According to r²SCAN, Zr₅Ru (P4/mmm) has a plasma frequency of 4.25 eV, a rms Fermi velocity of 3.98 ×10⁵ m/s, a resistivity times mean free path of 11.3 ×10⁻¹⁶ Ω m², a lowest plasma frequency of 2.63 eV, a highest plasma frequency of 4.86 eV and a resistivity times mean free path along best axis of 8.60 ×10⁻¹⁶ Ω m². At the r²SCAN with HSE06 band edges level, a substitutional Si impurity at the Ga site in OsGa₃ (P4₂/mnm) (8j position, fractional coordinates 0.35, 0.35, 0.27, at the defect's most favourable allowed chemical potentials) shows a formation energy with Fermi level in mid gap of 0.28 eV. At the r²SCAN level, Hf₀.₇₈Y₀.₂₂O₁.₀₈₇N₀.₅₃₅ glass (remark: a learned potential made the glass) shows a static dielectric constant of 22.0. At the r²SCAN+rVV10 level, a (101)-oriented MnGe₂ surface (I4/mcm) (13.2 Å thin film) shows a surface energy of 1.13 J/m2. According to r²SCAN, Zr₂MnAu (P4/mmm) has a colour CIELAB (L*) of 80, a colour CIELAB (a*) of -1, a colour CIELAB (b*) of 10 and a colour CIELAB (C*) of 10. At the r²SCAN level, AgTiF₅ (C2/c) shows a field gradient Vzz (Ag) of 4.41 ×10²¹ V/m², a field gradient's asymmetry (Ag) of 0.92, a field gradient Vzz (Ti) of 8.21 ×10²¹ V/m², a field gradient's asymmetry (Ti) of 0.35, a quadrupole coupling size (Ti) of 49.0 MHz and a highest NQR line (Ti) of 10.4 MHz. At the r²SCAN level, TlTaWO₆ (Ima2) shows a field gradient Vzz (W) of 32.6 ×10²¹ V/m² and a field gradient's asymmetry (W) of 0.07. At the r²SCAN+rVV10 with HSE06 band edges level, Ga on Al's site in GaAl2Sb3 (Cc) (site 4a at 0.0 0.42 1.0, in the growth that favours it most) shows a formation energy with Fermi level at valence band top (charge 0) of -0.03 eV.